First-principles data

Crystal; Symmetry; System; Method; Remark; Result
YCu2InO4; P-3m1, #164; -; r2SCAN + spin-orbit coupling; The undoped crystal's own electrons and holes change the coefficient by 10 μV/K or more up to 10¹⁸ per cm³ at 600 K and up to 10¹⁹ at 900 K, and the second set's often at heavier doping and lower temperature too. Those values, of which some even have their sign reversed, hang on the gap, and on giving electrons and holes the same relaxation time. r2SCAN usually makes a gap too narrow. HSE06 gives these bands a gap of 1.89 eV; "S_a (undoped, 600 K) -472 μV/K; S_a (undoped, 900 K) -311 μV/K; intrinsic c-axis thermopower at 600 K -614 μV/K; intrinsic c-axis thermopower at 900 K -369 μV/K"
Ni2Pt5Zn; Pbam, #55; -; r2SCAN; -; Ni magnetic moment 0.95 μ_B
Li5InSe4; Pmmn, #59; -; r2SCAN; -; theoretical band-gap energy 2.79 eV
MgZn3S2Se2; Pm; -; HISS; -; theoretical E_g (direct) 3.417 eV
BaRh2SnP; I4mm; -; r2SCAN; -; bulk modulus B_0 72 GPa
NASICON-type AgHf2(PO4)3; -; -; r2SCAN; -; "bulk-to-shear modulus ratio 2.49; longitudinal wave speed c_L 6.27 km s⁻¹; shear-wave speed c_s 3.21 km s⁻¹; average elastic wave velocity v_m 3.59 km s⁻¹; Debye temperature (Θ_D) 442 K; minimum lattice thermal conductivity 1.2 W/(m K)"
AlCr5Se8; F-43m, #216; -; r2SCAN shifted to the HSE06 gap; -; "direct optical absorption coefficient α at λ = 589 nm 36 per μm; ideal solar conversion efficiency of a 0.5 micron thick PV cell without phonon-assisted absorption 19.2 %"
LaCoTeO6; P312, #149; -; r2SCAN; -; average volume per atom 12.9 Å³/atom
Sr7Pd2Ag2; Imm2, #44; -; r2SCAN; -; "stiffness matrix element C11 41.8 GPa; stiffness matrix element C12 22.4 GPa; stiffness matrix element C13 21.3 GPa; stiffness matrix element C22 33.7 GPa; stiffness matrix element C23 16.9 GPa; stiffness matrix element C33 36.8 GPa"
NaLa2NS2; P-3m1, #164; -; r2SCAN; -; r2SCAN-calculated ε_inf 5.95
Mg0.625Ni0.375S; Fm-3m, #225; random substitutional alloy; r2SCAN; -; average volume per atom 16.4 Å³/atom
A15 Nb3Pt; Pm-3n; Ta substituting for Pt, 1 in 8; r2SCAN; -; mean density of states in a window of roughly ±0.4 eV centred on E_F 0.943 states/eV per atom
Pt2ZnIn; I4/mmm, #139; -; r2SCAN; -; "V_zz(Zn) -2.67 ×10²¹ V/m²; η_Q(Zn) 0.00; magnitude of e²qQ/h at the Zn site 7.89 MHz; highest Zn NQR frequency 2.37 MHz; V_zz(In) -6.37 ×10²¹ V/m²; η_Q(In) 0.00"
Rh2CoAs; I4/mmm, #139; fixed Rh2CoSb cell; r2SCAN; -; "mean density of states in a window of roughly ±0.2 eV centred on E_F 0.466 states/eV per atom; average band velocity magnitude at E_F 4.533 10⁵ m/s; spin polarisation in the vicinity of the Fermi level 6.62 %; maximum site-projected spin moment 2.101 μ_B; orbital magnetic moment μ_L of the most magnetic species 0.078 μ_B"
CaZrTiN3; P3m1, #156; -; r2SCAN+rVV10; -; average volume per atom 11.8 Å³/atom
Ta2VRu5B2; P4/mbm, #127; -; r2SCAN; metallic, and in good metals electrons carry most of the heat; "bulk-to-shear modulus ratio 1.80; longitudinal wave speed c_L 6.57 km s⁻¹; shear-wave speed c_s 3.71 km s⁻¹; average elastic wave velocity v_m 4.13 km s⁻¹; Debye temperature (Θ_D) 527 K; minimum lattice thermal conductivity 1.4 W/(m K)"
NaInPo2; I4/mcm; -; r2SCAN+rVV10; -; energy separation between the two highest valence bands 0.01 eV
ScVO2Cl2; Pmm2, #25; -; r2SCAN+U+rVV10; -; "magnitude of e²qQ/h at the V site 8.68 MHz; highest V NQR frequency 1.82 MHz"
π-Cr3Ni2N; -; -; r2SCAN; -; theoretical band-gap energy 0.00 eV
aluminium sulfide; Fddd, #70; -; r2SCAN; -; "hole effective mass along the a axis 0.55 m_0; m*_h,b 1.4 m_0; hole mass parallel to the c-axis 1.7 m_0"
La2P3N7; C2/c, #15; -; r2SCAN; -; "V_zz(La) 11.0 ×10²¹ V/m²; η_Q(La) 0.09; magnitude of e²qQ/h at the La site 54.9 MHz; highest La NQR frequency 11.8 MHz"
RuBrF4; P1, #1; -; HSE06; -; theoretical minimum direct band gap 0.44 eV
Ba2Au3Si; Pmm2; -; r2SCAN; -; "nearest-neighbour bond length d(Au–Si) 2.47 Å; NN Au–Au separation 2.85 Å; nearest-neighbour bond length d(Ba–Au) 3.35 Å; nearest-neighbour bond length d(Ba–Si) 3.39 Å"
Pt3Ni4; R3; -; PET-OMat-S (machine-learned potential); -; average volume per atom 13.1 Å³/atom